Calculated properties

ditungsten nitride (P6_3/mmc, No. 194), -0.8% biaxial strain in the (0001) plane | GGA-PBEsol | lowest ω_opt(Γ) (< 0 if imaginary): 47.87 cm-1
ScGaMgSe2Te2 (C2, No. 5) | GGA-PBEsol | lowest ω_opt(Γ) (< 0 if imaginary): 45.30 cm-1
AgTi4SnC2 (P-6m2) | GGA-PBEsol | lowest ω_opt(Γ) (< 0 if imaginary): 60.20 cm-1 | ρph(300 K) in the ab plane: 26.58 μΩ cm | c-axis resistivity due to electron-phonon scattering at 300 K: 86.45 μΩ cm | electron-phonon coupling constant λ: 0.383 | conduction-electron mean free path at 300 K: 5.719 nm
galena (lead(II) sulfide) (Fm-3m, No. 225), +4.5% shear strain between [110] and [001] | rVV10 | lowest ω_opt(Γ) (< 0 if imaginary): 42.43 cm-1
SrCaAu2Zn (Imm2) | PET-OMat-S (machine-learned potential) | lowest ω_opt(Γ) (< 0 if imaginary): 53.10 cm-1
Cd2MgSe2Te (Cm, No. 8) | GGA-PBEsol | lowest ω_opt(Γ) (< 0 if imaginary): 39.36 cm-1 | lattice thermal conductivity (κxx + κyy + κzz)/3 at 300 K: 4.237 W m-1 K-1 | isotropic average of the lattice thermal conductivity tensor at 300 K in the absence of isotopic disorder: 4.300 W m-1 K-1
Sn2O (P-3m1, No. 164) | HSE | lowest ω_opt(Γ) (< 0 if imaginary): -191.4 cm-1
3R-molybdenum diselenide | PET-MAD-S 1.6+D3(BJ) (machine-learned potential) | lowest ω_opt(Γ) (< 0 if imaginary): 159.7 cm-1
AcCsS2 (P6_3/mmc, No. 194) | SevenNet-l3i5+D3(BJ) (machine-learned potential) | lowest ω_opt(Γ) (< 0 if imaginary): 29.97 cm-1
beta-GaCo, +2% uniaxial strain along [001], other dimensions held | SG4 | lowest ω_opt(Γ) (< 0 if imaginary): 235.9 cm-1
Zn3CdS4 (Amm2, No. 38), +0.8% biaxial strain in the (001) plane | GGA-PBEsol | lowest ω_opt(Γ) (< 0 if imaginary): 51.06 cm-1 | mean high-frequency relative permittivity: 6.205 | static refractive index n(0) averaged over directions: 2.491
Cd2SrCs2S4 (C2/m, No. 12) | r²SCAN | lowest ω_opt(Γ) (< 0 if imaginary): 39.56 cm-1 | mean high-frequency relative permittivity: 4.149 | static refractive index n(0) averaged over directions: 2.037
KRbCl2 (Fm-3m, No. 225) | PET-MAD-S 1.6 (machine-learned potential) | lowest ω_opt(Γ) (< 0 if imaginary): 95.81 cm-1
LaCuO3 (Ama2) | HSE | lowest ω_opt(Γ) (< 0 if imaginary): 110.9 cm-1
CdAlSbS (R3m) | PET-OMAD-S (machine-learned potential) | lowest ω_opt(Γ) (< 0 if imaginary): 44.51 cm-1
VNiP2 (P6_3/mmc, No. 194) | SevenNet-l3i5 (machine-learned potential) | lowest ω_opt(Γ) (< 0 if imaginary): 106.9 cm-1